DFT results

Calculations on Ag$_{2}$MgSnCl$_{6}$ [R3] with PBE0 yield a frequency of the lowest Γ-point optical mode (negative values denote imaginary frequencies) of 23.95 1/cm.

Calculations on SrCd$_{2}$O$_{3}$ [P$\bar{3}$m1] with r2SCAN yield a frequency of the lowest Γ-point optical mode (negative values denote imaginary frequencies) of 89.91 1/cm, a κ$_{l}$,avg (300 K) of 5.570 W m⁻¹ K⁻¹, a κ$_{L}$ (⊥ c, 300 K) of 5.598 W m⁻¹ K⁻¹, a lattice thermal conductivity in the c direction at 300 K of 5.513 W m⁻¹ K⁻¹ and an average lattice thermal conductivity of the isotopically pure crystal at 300 K of 5.618 W m⁻¹ K⁻¹.

With PBEsol, we obtain for Cd$_{2}$STe [P3m1] a frequency of the lowest Γ-point optical mode (negative values denote imaginary frequencies) of 30.20 1/cm, a κ$_{l}$,avg (300 K) of 4.040 W m⁻¹ K⁻¹, a κ$_{L}$ (⊥ c, 300 K) of 4.333 W m⁻¹ K⁻¹, a lattice thermal conductivity in the c direction at 300 K of 3.452 W m⁻¹ K⁻¹ and an average lattice thermal conductivity of the isotopically pure crystal at 300 K of 4.103 W m⁻¹ K⁻¹.

With PBEsol, we obtain for NbB$_{4}$ [P6$_{3}$/mmc] a frequency of the lowest Γ-point optical mode (negative values denote imaginary frequencies) of 128.3 1/cm, a basal-plane ρ$_{e}$-ph at 300 K of 31.04 μΩ cm, a c-axis resistivity due to electron-phonon scattering at 300 K of 7.860 μΩ cm, an electron-phonon coupling strength λ of 0.437 and an electronic MFP λ$_{e}$ (T = 300 K) of 7.514 nm.

With PBEsol, we obtain for MgZnS$_{2}$ [R$\bar{3}$m] a frequency of the lowest Γ-point optical mode (negative values denote imaginary frequencies) of 85.49 1/cm, a mean electronic dielectric constant ε$_{∞}$ of 5.177, a mean long-wavelength refractive index of 2.275 and a double refraction (n$_{e}$ − n$_{o}$) of 0.534.

Calculations on TiIr$_{4}$Pt [F$\bar{4}$3m] with SevenNet-l3i5 (machine-learned potential) yield a frequency of the lowest Γ-point optical mode (negative values denote imaginary frequencies) of -159.1 1/cm.

With r2SCAN+D3(BJ), we obtain for In$_{2}$TaNbO$_{8}$ [P2] a frequency of the lowest Γ-point optical mode (negative values denote imaginary frequencies) of 115.8 1/cm, a mean electronic dielectric constant ε$_{∞}$ of 4.657 and a mean long-wavelength refractive index of 2.158.

With HSE06+D3, we obtain for BiTeF [P3m1] (uniaxial strain ε = -0.8% along [11$\bar{2}$0]) a frequency of the lowest Γ-point optical mode (negative values denote imaginary frequencies) of 78.65 1/cm.